DFT results

Task: estimate the r²SCAN result for Zn2Al3 (C2/m).
Answer: theoretical band gap Eg 0.00 eV